aluminum sulfide (Al2S3) (C2/m, No. 12) by r2SCAN shifted to the HSE06 gap -> theoretical absorption edge offset above E_g 1.07 eV, photon energy hν at the 10 per micron onset of direct absorption 4.59 eV, α_dir(589 nm) 0.00 per μm, ideal solar cell efficiency for a 0.5 μm thick absorber with direct absorption only 1.1 %
Tl2TmYSe4 (P2/m, No. 10) by r2SCAN+rVV10 shifted to the HSE06 gap (remark: 4f levels left out) -> theoretical absorption edge offset above E_g 1.38 eV, photon energy hν at the 10 per micron onset of direct absorption 3.46 eV, α_dir(589 nm) 0.0082 per μm, ideal solar cell efficiency for a 0.5 μm thick absorber with direct absorption only 2.8 %
K2Be5As4 (Cmcm, No. 63) by r2SCAN shifted to the HSE06 gap -> theoretical absorption edge offset above E_g 1.05 eV, photon energy hν at the 10 per micron onset of direct absorption 3.32 eV, α_dir(589 nm) 0.053 per μm, ideal solar cell efficiency for a 0.5 μm thick absorber with direct absorption only 6.2 %
LiSm2FeO6 (R-3, No. 148) by r2SCAN+U shifted to the HSE06 gap (remark: 4f levels left out) -> theoretical absorption edge offset above E_g 0.15 eV, photon energy hν at the 10 per micron onset of direct absorption 2.99 eV, α_dir(589 nm) 0.00 per μm, ideal solar cell efficiency for a 0.5 μm thick absorber with direct absorption only 7.1 %
CuAl5Te8 (C2, No. 5) by r2SCAN+rVV10 shifted to the HSE06 gap -> theoretical absorption edge offset above E_g 0.58 eV, photon energy hν at the 10 per micron onset of direct absorption 2.92 eV, α_dir(589 nm) 0.67 per μm, ideal solar cell efficiency for a 0.5 μm thick absorber with direct absorption only 14.4 %
K2P3 (Fddd, No. 70) by r2SCAN+rVV10 shifted to the HSE06 gap -> theoretical absorption edge offset above E_g 0.27 eV, photon energy hν at the 10 per micron onset of direct absorption 1.99 eV, ideal solar cell efficiency for a 0.5 μm thick absorber with direct absorption only 21.3 %
Li3NdY2Se6 (C2/m, No. 12) by r2SCAN shifted to the HSE06 gap (remark: 4f levels left out) -> theoretical absorption edge offset above E_g 1.09 eV, photon energy hν at the 10 per micron onset of direct absorption 3.46 eV, α_dir(589 nm) 0.00 per μm, ideal solar cell efficiency for a 0.5 μm thick absorber with direct absorption only 1.4 %
AuNpO2(TeO3)2 (C2/m, No. 12) by r2SCAN shifted to the HSE06 gap + spin-orbit coupling -> theoretical absorption edge offset above E_g 0.00 eV, photon energy hν at the 10 per micron onset of direct absorption 1.39 eV, α_dir(589 nm) 5.8 per μm, ideal solar cell efficiency for a 0.5 μm thick absorber with direct absorption only 33.0 %
PdSiSe (Pca21, No. 29) by r2SCAN shifted to the HSE06 gap -> theoretical absorption edge offset above E_g 0.51 eV, photon energy hν at the 10 per micron onset of direct absorption 1.22 eV, α_dir(589 nm) 49 per μm, ideal solar cell efficiency for a 0.5 μm thick absorber with direct absorption only 7.0 %
CePN3 (Cmcm, No. 63) by r2SCAN shifted to the HSE06 gap -> theoretical absorption edge offset above E_g 0.16 eV, photon energy hν at the 10 per micron onset of direct absorption 2.76 eV, α_dir(589 nm) 0.00 per μm, ideal solar cell efficiency for a 0.5 μm thick absorber with direct absorption only 9.6 %
Tl2CuCdCl6 (I4/m) by r2SCAN+rVV10 shifted to the HSE06 gap -> theoretical absorption edge offset above E_g 0.00 eV, photon energy hν at the 10 per micron onset of direct absorption 2.47 eV, α_dir(589 nm) 0.00 per μm, ideal solar cell efficiency for a 0.5 μm thick absorber with direct absorption only 18.3 %
Cu2ZnSnS4 (I-42m) by r2SCAN shifted to the HSE06 gap -> theoretical absorption edge offset above E_g 0.02 eV, photon energy hν at the 10 per micron onset of direct absorption 2.14 eV, α_dir(589 nm) 9.2 per μm, ideal solar cell efficiency for a 0.5 μm thick absorber with direct absorption only 32.4 %
LaFe12O19 (P63/mmc) by r2SCAN+U shifted to the HSE06 gap -> theoretical absorption edge offset above E_g 0.38 eV, photon energy hν at the 10 per micron onset of direct absorption 3.04 eV, α_dir(589 nm) 0.68 per μm, ideal solar cell efficiency for a 0.5 μm thick absorber with direct absorption only 14.6 %
CaYbH2Cl2 (P4mm, No. 99) by r2SCAN shifted to the HSE06 gap + spin-orbit coupling -> theoretical absorption edge offset above E_g 0.03 eV, photon energy hν at the 10 per micron onset of direct absorption 2.51 eV, α_dir(589 nm) 0.00 per μm, ideal solar cell efficiency for a 0.5 μm thick absorber with direct absorption only 16.9 %
double perovskite Sr2ScReO6 by r2SCAN shifted to the HSE06 gap -> theoretical absorption edge offset above E_g 0.03 eV, photon energy hν at the 10 per micron onset of direct absorption 1.48 eV, ideal solar cell efficiency for a 0.5 μm thick absorber with direct absorption only 31.9 %
Tl3TbBi2Se6 (C2/m) by r2SCAN+rVV10 shifted to the HSE06 gap (remark: 4f levels left out) -> theoretical absorption edge offset above E_g 0.67 eV, photon energy hν at the 10 per micron onset of direct absorption 2.21 eV, α_dir(589 nm) 7.7 per μm, ideal solar cell efficiency for a 0.5 μm thick absorber with direct absorption only 14.7 %
SbSe2 (Cm, No. 8) by r2SCAN+rVV10 shifted to the HSE06 gap -> theoretical absorption edge offset above E_g 0.41 eV, photon energy hν at the 10 per micron onset of direct absorption 1.63 eV, α_dir(589 nm) 31 per μm, ideal solar cell efficiency for a 0.5 μm thick absorber with direct absorption only 22.7 %
VSbS3 (Pnma, No. 62) by r2SCAN+rVV10 shifted to the HSE06 gap -> theoretical absorption edge offset above E_g 0.17 eV, photon energy hν at the 10 per micron onset of direct absorption 1.59 eV, α_dir(589 nm) 20 per μm, ideal solar cell efficiency for a 0.5 μm thick absorber with direct absorption only 28.8 %
Rb2WF7 (Pmn21, No. 31) by r2SCAN+U shifted to the HSE06 gap -> theoretical absorption edge offset above E_g 3.78 eV, photon energy hν at the 10 per micron onset of direct absorption 6.23 eV, α_dir(589 nm) 0.62 per μm, ideal solar cell efficiency for a 0.5 μm thick absorber with direct absorption only 1.1 %
CaY2Po4 (P2/m, No. 10) by r2SCAN+rVV10 shifted to the HSE06 gap -> theoretical absorption edge offset above E_g 1.29 eV, photon energy hν at the 10 per micron onset of direct absorption 2.35 eV, α_dir(589 nm) 0.18 per μm, ideal solar cell efficiency for a 0.5 μm thick absorber with direct absorption only 7.6 %
Rb2GdYTe4 (P-3m1, No. 164) by r2SCAN+rVV10 shifted to the HSE06 gap -> theoretical absorption edge offset above E_g 0.48 eV, photon energy hν at the 10 per micron onset of direct absorption 2.85 eV, α_dir(589 nm) 0.18 per μm, ideal solar cell efficiency for a 0.5 μm thick absorber with direct absorption only 13.0 %
RaCdOTe (P63mc) by r2SCAN+rVV10 shifted to the HSE06 gap -> theoretical absorption edge offset above E_g 0.03 eV, photon energy hν at the 10 per micron onset of direct absorption 3.17 eV, α_dir(589 nm) 0.00 per μm, ideal solar cell efficiency for a 0.5 μm thick absorber with direct absorption only 13.4 %
PbCN2 (Pnma) by r2SCAN+rVV10 shifted to the HSE06 gap -> theoretical absorption edge offset above E_g 0.45 eV, photon energy hν at the 10 per micron onset of direct absorption 3.63 eV, α_dir(589 nm) 0.00 per μm, ideal solar cell efficiency for a 0.5 μm thick absorber with direct absorption only 4.0 %
Li4Pm3TmTe8 (R-3m, No. 166) by r2SCAN+rVV10 shifted to the HSE06 gap (remark: 4f levels left out) -> theoretical absorption edge offset above E_g 1.20 eV, photon energy hν at the 10 per micron onset of direct absorption 2.67 eV, α_dir(589 nm) 0.22 per μm, ideal solar cell efficiency for a 0.5 μm thick absorber with direct absorption only 9.3 %
Tl2MnSnI6 (R3, No. 146) by r2SCAN+U+rVV10 shifted to the HSE06 gap -> theoretical absorption edge offset above E_g 0.21 eV, photon energy hν at the 10 per micron onset of direct absorption 2.92 eV, α_dir(589 nm) 0.00 per μm, ideal solar cell efficiency for a 0.5 μm thick absorber with direct absorption only 7.5 %
Fr2MoF6 (I4/mmm, No. 139) by r2SCAN+U shifted to the HSE06 gap -> theoretical absorption edge offset above E_g 3.61 eV, photon energy hν at the 10 per micron onset of direct absorption 5.97 eV, α_dir(589 nm) 0.00 per μm, ideal solar cell efficiency for a 0.5 μm thick absorber with direct absorption only 0.0 %
Bi2OS2 (Cmc21, No. 36) by r2SCAN shifted to the HSE06 gap + spin-orbit coupling -> theoretical absorption edge offset above E_g 0.35 eV, photon energy hν at the 10 per micron onset of direct absorption 2.14 eV, α_dir(589 nm) 8.2 per μm, ideal solar cell efficiency for a 0.5 μm thick absorber with direct absorption only 21.6 %
Hg3USe2Cl6 (C2/m, No. 12) by r2SCAN+rVV10 shifted to the HSE06 gap -> theoretical absorption edge offset above E_g 0.65 eV, photon energy hν at the 10 per micron onset of direct absorption 4.36 eV, α_dir(589 nm) 0.00 per μm, ideal solar cell efficiency for a 0.5 μm thick absorber with direct absorption only 4.5 %
RbTlIrCl6 (P312, No. 149) by r2SCAN+rVV10 shifted to the HSE06 gap -> theoretical absorption edge offset above E_g 0.05 eV, photon energy hν at the 10 per micron onset of direct absorption 0.76 eV, α_dir(589 nm) 0.18 per μm, ideal solar cell efficiency for a 0.5 μm thick absorber with direct absorption only 12.3 %
copper antimony disulfide (CuSbS2) (P-1, No. 2) by r2SCAN+rVV10 shifted to the HSE06 gap -> theoretical absorption edge offset above E_g 0.17 eV, photon energy hν at the 10 per micron onset of direct absorption 2.03 eV, α_dir(589 nm) 12 per μm, ideal solar cell efficiency for a 0.5 μm thick absorber with direct absorption only 27.7 %
MnCr2GeS6 (R3, No. 146) by r2SCAN shifted to the HSE06 gap -> theoretical absorption edge offset above E_g 0.35 eV, photon energy hν at the 10 per micron onset of direct absorption 1.80 eV, α_dir(589 nm) 19 per μm, ideal solar cell efficiency for a 0.5 μm thick absorber with direct absorption only 21.9 %
C11H10MoNO4Pt (P-1) by r2SCAN+rVV10 shifted to the HSE06 gap -> theoretical absorption edge offset above E_g 0.02 eV, photon energy hν at the 10 per micron onset of direct absorption 2.55 eV, α_dir(589 nm) 0.00 per μm, ideal solar cell efficiency for a 0.5 μm thick absorber with direct absorption only 12.8 %